Calculated properties

Crystal	Space group	Theory	Remark	Formation enthalpy [eV atom⁻¹]
HfWV2Si4	Pmm2	optB88-vdW	doubtful: it includes the strain energy of another functional's geometry	-0.13
Ba1 Mg2 O3	Immm	PBEsol	-	-2.67
Co2 Ta1	Fd-3m	PBEsol	-	-0.26
CaCu2Zn4	I4/mmm	r2SCAN	-	-0.18
TaW3Ru2	Cmmm	HSE06	doubtful: it includes the strain energy of another functional's geometry	0.04
ScRu6Ga5	Cmmm	r2SCAN	-	-0.42
Au1 Bi1 O2	C2/m	r2SCAN	-	-0.78
Ba3N	P63/mcm	r²SCAN+rVV10	-	-0.48